DFT results

## (110) AlFeCr2 surface (#216), 6.0 Å film
WC results
remark: doubtful
work function: 4.67 eV